isotropic Eliashberg theory in r²SCAN gives Li₃Sn (space group Fm3̄m) an isotropic Eliashberg Tc of 0.5 K.

isotropic Eliashberg theory in PBEsol predicts that CoAlSi (space group F-43m) has an isotropic Eliashberg Tc of 3.7 K.

isotropic Eliashberg theory in PBEsol predicts that NaCdPb (space group P4/nmm) has an isotropic Eliashberg Tc of 0.1 K.

isotropic Eliashberg theory in PBEsol gives BaMg₂ (space group Fd3̄m) an isotropic Eliashberg Tc of 4.6 K.